At the DFT (PBEsol) level, HfPbGe2O8 in Cmmm shows a volume of the unit cell (Z = 2) of 271.3 Å³.

According to DFT (PBE), monoclinic Si$_5$GeSb$_8$ in Cc has a volume of the unit cell of 1720 Å³ and a number of formula units Z of 4.

At the PBEsol+U level, cubic ZrNH in F$\bar{4}$3m shows a volume of the unit cell of 123.2 Å³ and a number of formula units Z of 4.

According to rSCAN, trigonal CdSe (cadmium selenide) in P3$_1$21 has a volume of the unit cell of 152.3 Å³, a number of formula units Z of 3 and a volume per atom of 25.38 Å³.